First-principles data

AgPt$_{3}$Sn$_{4}$Y$_{2}$ in P$\bar{4}$m2
functional: DFT (r2SCAN)
states at Fermi level with spin-orbit coupling: 0.37 per eV per atom

AlV$_{6}$W in Pm$\bar{3}$
functional: DFT (r2SCAN)
states at Fermi level with spin-orbit coupling: 0.94 per eV per atom
cohesive energy with spin-orbit coupling: 4.96 eV/atom

Ni$_{5}$PtSe$_{8}$ in F$\bar{4}$3m
functional: DFT (r2SCAN)
states at Fermi level with spin-orbit coupling: 0.48 per eV per atom

Sr6RhIr in Amm2
functional: r²SCAN+rVV10
states at Fermi level with spin-orbit coupling: 0.61 per eV per atom

AgScSn in P$\bar{6}$2m
functional: DFT (r2SCAN)
states at Fermi level with spin-orbit coupling: 0.18 per eV per atom

AsORuU in P4/nmm
functional: DFT (r2SCAN)
states at Fermi level with spin-orbit coupling: 0.43 per eV per atom

La$_{2}$P$_{3}$Pt$_{7}$Sc in I$\bar{4}$m2
functional: DFT (r2SCAN)
states at Fermi level with spin-orbit coupling: 0.34 per eV per atom
cohesive energy with spin-orbit coupling: 5.68 eV/atom

Pd9PtSb2 in P4/mmm
functional: DFT (r2SCAN)
states at Fermi level with spin-orbit coupling: 0.59 per eV per atom

Al$_{4}$GePt$_{3}$Y$_{2}$ in P$\bar{4}$m2
functional: DFT (r2SCAN)
states at Fermi level with spin-orbit coupling: 0.50 per eV per atom

Ca$_{3}$Mg$_{2}$Pt$_{3}$ in P6$_{3}$/mcm
functional: DFT (r2SCAN)
states at Fermi level with spin-orbit coupling: 0.31 per eV per atom
cohesive energy with spin-orbit coupling: 3.92 eV/atom

CaRh$_{4}$Sb$_{12}$ in Im$\bar{3}$
functional: DFT (r2SCAN)
states at Fermi level with spin-orbit coupling: 0.35 per eV per atom

Mo2Ni3Pt4 in C2/m
functional: DFT (r2SCAN)
states at Fermi level with spin-orbit coupling: 0.58 per eV per atom